Calculated properties

r²SCAN+rVV10 gives tetragonal Rb2TcI2Cl4 in I4/mmm a largest spin moment within a sphere of 2.07 μB. r²SCAN+U predicts that tetragonal rubidium barium neptunium oxide (Rb2BaNp2O7) in I4/mmm has a largest spin moment within a sphere of 1.73 μB and a best other order less best altermagnet of -0.2 meV per magnetic atom. DFT (r2SCAN) predicts that CrRh5P in P4/mmm has a largest spin moment within a sphere of 2.49 μB. DFT (r2SCAN) predicts that RbCuMnSe2 in I-4m2 has a largest spin moment within a sphere of 4.10 μB.